## cadmium iridium germanide CdIr2Ge2 in I4/mmm
HSE06 results
unit cell volume: 173.0 Å³
number of formula units Z: 2

## Mo4Al intermetallic in I4/m
r2SCAN results
unit cell volume (Z = 2): 154.2 Å³

## Cu3(SeO3)2F2 in C2/m
r2SCAN+U+rVV10 results
unit cell volume (26 atoms): 339.6 Å³

## Zr4Ni2Ga5 intermetallic in P2/m
r2SCAN results
unit cell volume (11 atoms): 189.4 Å³

## NiPdAu2In8 in I4/mmm
HSE06 results
unit cell volume (Z = 2): 531.3 Å³

## NpBrCl4 in P-1
r2SCAN+rVV10 results
unit cell volume (Z = 2): 362.5 Å³
volume per atom: 30.21 Å³

## Be9Hf6Ni8Ga6 intermetallic in Fm-3m
PBE results
unit cell volume (116 atoms): 1462 Å³
volume per atom: 12.60 Å³

## SnSi4C5 in I-4
PBEsol results
unit cell volume: 226.1 Å³
number of formula units Z: 2

## MgYAgAu intermetallic in I4/mmm
HSE06 results
unit cell volume: 335.2 Å³
number of atoms in the cell: 16

## In7P2As2Sb3 in R3m
r2SCAN results
unit cell volume (hexagonal axes, 42 atoms): 1281 Å³

## cubic WO3
revPBE results
unit cell volume: 56.57 Å³
number of atoms in the cell: 4
volume per atom: 14.14 Å³

## ZnCd2Al3Bi3Te3 in Cm
SevenNet-0 (machine-learned potential) results
unit cell volume: 813.6 Å³
number of formula units Z: 2